Computed values

formula, symmetry, theory, unit cell volume [Å³], number of formula units Z
ZrSnO4, I41/a, r²SCAN+rVV10, 272.6, 4
GaAl6Sb7, I-4m2, DFT-PBEsol, 814.9, 2